Computed values

When amorphous Ge34Sb23Te22Se21 is calculated with r2SCAN (remark: a learned potential made the glass), the static dielectric constant is 27.882. When YZr2RhPt2Zn3 (space group Amm2, no. 38) is calculated with r2SCAN, the electrons per atom (filled shells, Y 4d) is 2.4, the band centre from the Fermi level (filled shells, Y 4d) is -2.72 eV, the electrons per atom (filled shells, Zr 4d) is 3.1, the band centre from the Fermi level (filled shells, Zr 4d) is -2.54 eV, the electrons per atom (filled shells, Rh 4d) is 8.7 and the band centre from the Fermi level (filled shells, Rh 4d) is -2.45 eV. When Ta3MoNi2N (space group Fd-3m, no. 227) is calculated with r2SCAN, the density is 13.69 g/cm³, the energy above competing phases is 3 meV/atom, the cohesive energy is 6.84 eV/atom and the states at Fermi level is 0.24 per eV per atom. We ran HSE06 + spin-orbit coupling on electrons in the conduction band of YAlTiO5 (space group Pbam, no. 55) and found that its Seebeck coefficient at 600 K (doping 1e+18 per cm³) is -645 μV/K, its Seebeck coefficient at 600 K (doping 1e+19 per cm³) is -447 μV/K, its Seebeck coefficient at 600 K (doping 1e+20 per cm³) is -254 μV/K and its Seebeck coefficient at 600 K (doping 1e+21 per cm³) is -92 μV/K.